## Ga4InP3As2 in #44
PET-OMAD-S (machine-learned potential) results
volume of the conventional unit cell: 442.7 Å³
number of atoms in the cell: 20
volume per atom: 22.14 Å³

## titanium vanadium fluoride TiVF6 in #139
PET-OMat-S (machine-learned potential) results
volume of the conventional unit cell: 252.4 Å³
number of atoms in the cell: 16

## intermetallic KSrBi in #129
GGA-PBEsol results
cell volume V (6 atoms): 267.9 Å³

## ThOSe in P4/nmm
BLYP results
cell volume (Z = 2): 121.7 Å³
volume per atom: 20.29 Å³